Calculated properties

Q: What does HSE give for MoCr6Lu2N9 (R-3)?
A: The total spin moment is 0.00 μB per formula unit.

Task: estimate the r²SCAN result for Ba3Sc10Ru8 (P4/mmm) (remark: the magnetic order is undecided).
Answer: net moment per formula unit 0.03 μB

Task: estimate the r2SCAN+U result for Mn3NiMgO8 (R-3m).
Answer: total spin moment per formula unit 7.00 μB

Q: What does r²SCAN give for VOs2TlO8 (C2)?
A: The total spin moment per formula unit is 0.00 μB.

Task: estimate the r²SCAN result for Ti5Ni3 (P63/mcm).
Answer: net magnetic moment 0.00 μB per formula unit

Q: What does RPBE give for CoRu (Pm-3m) (remark: another spin order may be lower)?
A: The total moment μ_tot is 2.00 μB per formula unit.

Task: estimate the r²SCAN result for Ru5CuNi4Co4 (Pm) (remark: another spin order may be lower).
Answer: net moment 13.00 μB/formula unit

Task: estimate the GGA-PBEsol result for Ga5FeRu4 (P4/mmm) (remark: another spin order may be lower).
Answer: total magnetic moment 1.27 μB per formula unit